First-principles data

Ta2CuCS2 (space group P3m1) was studied in PET-OMAD-S (machine-learned potential), where its lowest zone-center optical phonon frequency (negative if imaginary) equals 75.46 cm⁻¹.